DFT results

amorphous Ge46Te41Se13
functional: r²SCAN+rVV10
remark: a learned potential made the glass; this method failed its lab check; its conductivities tend to be low
κAF(600 K): 0.163 W/(m K)

Ti5O2 [C2/c], (331) surface, ending in Ti5O2 over Ti5O2
functional: r2SCAN meta-GGA
scalar surface stress ½ Tr f (positive if tensile): 1.4 N/m

Ba2WO5 [Pnma]
functional: DFT (PBEsol)
remark: without LO-TO splitting
highest-frequency Γ mode without LO–TO splitting: 829 cm^-1

LiCuSc2Se4 [I-42m], +1.8% shear deformation between [100] and [001]
functional: r2SCAN meta-GGA
remark: without LO-TO splitting
highest-frequency Γ mode without LO–TO splitting: 317 cm^-1

InGaZnO4 [P2/m], Al on Ga's site next to a vacancy of In, an ordered alloy
functional: HSE06 hybrid DFT
remark: the host may rearrange around Al_Ga–v_In(0); Al_Ga–v_In can rearrange into a lower defect
total magnetisation (charge state 0): 1 μB

Cs2K4Fe2O5 [C2/m]
functional: r²SCAN+U
linear pressure coefficient of Eg: 114 meV/GPa
calculated volume deformation potential of the band gap aV: -4.14 eV
calculated derivative of the smallest direct gap with respect to ln V: -3.91 eV
d(log moment)/d(log volume): 0.09
hydrostatic bulk modulus: 36.4 GPa

Ga4SnBi2Se [I-42m]
functional: DFT (PBEsol)
remark: without LO-TO splitting
highest-frequency Γ mode without LO–TO splitting: 209 cm^-1

β-Ga2O3, S substitutional on O, 4i site at (0.16, 0, 0.61)
functional: DD-RSH-CAM
remark: further charges may be stable
trap level Et − Ev (2+/0): 2.64 eV
trap depth Ec − Et (2+/0): 3.09 eV

ordered W0.75Mo0.25S2 [P-6m2], at a temperature of 300 K
functional: r²SCAN+rVV10
third-order anharmonic force in classically sampled thermal configurations as a percent of the harmonic force: 12
percentage contribution of four-phonon processes to the scattering of heat-carrying phonons: 4
coherence contribution to lattice thermal conductivity in percent: 0.00

Ca2MgIr4Sn3 [P-4m2]
functional: r2SCAN meta-GGA
L* value: 79
a* coordinate in CIELAB color space: 2
b* value: 2
CIELAB chroma C*: 3

BaCu2O2 [I41/amd], Cu 2p3/2 core level
functional: HSE06 hybrid DFT
core-level binding energy referenced to the VBM: 929.64 eV

ScZnAl [P6_3/mmc]
functional: r2SCAN meta-GGA
volume per atom: 18 Å3/atom

Ba2MnMoO6 [I4/m], lattice fixed to that of Sr2MnMoO6
functional: MS0
remark: doubtful
net magnetization: 0.1 μ_B/atom

Mn6Si2B [P-62m]
functional: r2SCAN meta-GGA
mass per unit volume: 6.12 g cm⁻³
decomposition energy (negative if stable): 38 meV/atom
cohesive energy: 4.19 eV atom⁻¹
DOS at the Fermi level: 0.44 per eV per atom

Eu2FeSbO6 [C2/m]
functional: HSE06 hybrid DFT
calculated bandgap Eg for a single spin orientation: 3.80 eV

FrMoF6 [Immm]
functional: r²SCAN+U
calculated min. direct gap: 1.71 eV
calculated band gap with SOC: 1.71 eV

AgIrF5 [C2/c]
functional: r2SCAN meta-GGA
spacing between the uppermost valence band and the next one of like spin: 0.15 eV

CeMg2Rh3 [P-3m1]
functional: r2SCAN meta-GGA
plasma frequency ωp: 3.87 eV
RMS Fermi velocity: 5.49 ×10⁵ m/s
electrical resistivity times electron MFP: 18.4 ×10⁻¹⁶ Ω m²
minimum plasma frequency: 3.82 eV
highest plasma frequency ωp in any direction: 3.95 eV
ρλ product along the best axis: 17.5 ×10⁻¹⁶ Ω m²

ScHf2NiIr2Al3 [Amm2]
functional: r2SCAN meta-GGA
average imaginary part of the interband relative permittivity (800–2500 nm): 30

BeHg4Se5 [I-4], -2% isotropic strain within the (001) plane
functional: r2SCAN meta-GGA
strain energy: 3.528 meV/atom
average in-plane stress (tensile positive): -1.083 GPa

CrV2S6 [P2/c]
functional: r²SCAN+rVV10
Cr 3d electron count per atom (filled states): 4.8
occupied Cr 3d band center relative to the valence band maximum: -2.55 eV
V 3d electron count per atom (filled states): 3.7
occupied V 3d band center relative to the valence band maximum: -3.08 eV
S 3p electron count per atom (filled states): 4.4
occupied S 3p band center relative to the valence band maximum: -3.32 eV

Ag3NbSe4 [P-43m]
functional: r²SCAN and r²SCAN+rVV10
highest polar LO phonon frequency: 286 cm^-1

Y3Mg7Ru [P6_3/mmc], isolated Si impurity
functional: r2SCAN meta-GGA
remark: it replaces Ru
heat of solution ΔH_sol at the solubility limit: 0.85 eV
volume change: -0.1 Å³ per solute atom

orthorhombic Nd2S3
functional: r2SCAN meta-GGA
remark: without LO-TO splitting
highest-frequency Γ mode without LO–TO splitting: 327 cm^-1